| Formula | Symmetry | Functional | Bulk modulus [GPa] | experiment |
|---|---|---|---|---|
| MnSb2Te4 | C2/m | r2SCAN+rVV10 | 28 | - |
| Sc2GaSi | P21/m | DFT-r2SCAN | 95 | - |
| Cd₂ZnS₃ | No. 156 | DFT-r2SCAN | 65 | - |
| LiH | Fm-3m | DFT-r2SCAN | 36 | bulk modulus = 31.3 GPa (single crystal, 298 K, natural Li isotopes, adiabatic) |
| MgHg2Te3 | Imm2 | DFT-PBEsol | 40 | - |
| Nb2RhAu2 | Immm | DFT-r2SCAN | 202 | - |
| NaLu₂NbO₆ | No. 146 | HSE03+SOC | 109 | - |
| PbLa₂Se₃ | No. 164 | SevenNet-0 (machine-learned potential) | 50 | - |